Simulation summary

beta-GaS by DFT-r2SCAN → unit cell volume 181.0 Å³, number of atoms in the cell 8, volume per atom 22.62 Å³
rhombohedral GaPF6 in R-3, #148 by DFT-r2SCAN → unit cell volume (hexagonal axes, Z = 3) 317.0 Å³
La6In11NbO28 in C2 by DFT-r2SCAN → unit cell volume (92 atoms) 1386 Å³, volume per atom 15.06 Å³
BaBi2O6 in Fddd by DFT-HSE06 → unit cell volume (Z = 8) 1235 Å³